DFT results

r2SCAN meta-GGA gives monoclinic Ge2Sb2S5 (Cm, monoclinic) a cell volume (18 atoms) of 431.9 Å³ and a volume per atom of 23.99 Å³.

DFT-LDA gives orthorhombic FeCoPtNi (Pmmm, orthorhombic) a cell volume of 46.23 Å³, a number of formula units Z of 1 and a volume per atom of 11.56 Å³.

GGA-PBEsol predicts that TiTa2Se4 (C2/m) has a cell volume of 267.4 Å³ and a number of atoms in the cell of 14.

DFT-LDA predicts that tetragonal ordered Cs0.5Rb0.5LiSe (P4mm, tetragonal) has a cell volume (6 atoms) of 153.7 Å³.

r2SCAN+rVV10 gives orthorhombic Sr2F5 (Ibam, orthorhombic) a cell volume (Z = 4) of 385.3 Å³.

mBEEF gives tetragonal La2W4PbSiGe2C2 (I4mm, tetragonal) a cell volume of 413.7 Å³ and a number of formula units Z of 2.

r2SCAN meta-GGA predicts that rocksalt hafnium nitride (Fm-3m, cubic) has a cell volume (8 atoms) of 92.68 Å³.

TM predicts that tetragonal Zr2CO (P4/mmm, tetragonal) has a cell volume of 49.69 Å³ and a number of atoms in the cell of 4.